At the HSE06 with spin–orbit coupling level, electron carriers in monoclinic Cu2Al2SeS3 (No. 5) shows a Seebeck coefficient (1e+18 cm⁻³ doping, 600 K) of -446 μV K⁻¹, a Seebeck coefficient (1e+19 cm⁻³ doping, 600 K) of -261 μV K⁻¹ and a Seebeck coefficient (1e+20 cm⁻³ doping, 600 K) of -134 μV K⁻¹. According to r²SCAN with spin–orbit coupling, electrons in Li2BaSi (Pmmn) (remark: The undoped crystal's own electrons and holes change the coefficient by 10 μV/K or more up to 10²⁰ per cm³ at 300 K, up to 10²⁰ at 600 K and up to 10²⁰ at 900 K, and the second set's often at heavier doping and lower temperature too. Those values, of which some even have their sign reversed, hang on the overlap, and on giving electrons and holes the same relaxation time. r2SCAN can close a real gap. HSE06 gives these bands no gap) has a Seebeck coefficient (1e+18 cm⁻³ doping, 600 K) of 13 μV K⁻¹, a Seebeck coefficient (1e+19 cm⁻³ doping, 600 K) of 11 μV K⁻¹, a Seebeck coefficient (1e+20 cm⁻³ doping, 600 K) of -8 μV K⁻¹ and a Seebeck coefficient (1e+21 cm⁻³ doping, 600 K) of -47 μV K⁻¹. At the HSE06 with spin–orbit coupling level, holes in the valence band of monoclinic lanthanum yttrium chromium nitride (LaYCrN4) (No. 11) shows a Seebeck coefficient (1e+18 cm⁻³ doping, 600 K) of 685 μV K⁻¹, a Seebeck coefficient (1e+19 cm⁻³ doping, 600 K) of 487 μV K⁻¹, a Seebeck coefficient (1e+20 cm⁻³ doping, 600 K) of 290 μV K⁻¹ and a Seebeck coefficient (1e+21 cm⁻³ doping, 600 K) of 104 μV K⁻¹. At the HSE06 with spin–orbit coupling level, holes in the valence band of monoclinic Mg(NO3)2·2H2O (No. 14) (remark: The holes are so heavy that they may hop rather than move in bands, which the calculation assumes) shows a Seebeck coefficient (1e+18 cm⁻³ doping, 600 K) of 850 μV K⁻¹, a Seebeck coefficient (1e+19 cm⁻³ doping, 600 K) of 651 μV K⁻¹, a Seebeck coefficient (1e+20 cm⁻³ doping, 600 K) of 453 μV K⁻¹ and a Seebeck coefficient (1e+21 cm⁻³ doping, 600 K) of 254 μV K⁻¹. According to HSE06 with spin–orbit coupling, holes in the valence band of hexagonal zirconium nickel arsenide (Zr2NiAs2) (No. 194) has a Seebeck coefficient (1e+18 cm⁻³ doping, 600 K) of -25 μV K⁻¹, a Seebeck coefficient (1e+19 cm⁻³ doping, 600 K) of -25 μV K⁻¹ and a Seebeck coefficient (1e+20 cm⁻³ doping, 600 K) of -23 μV K⁻¹.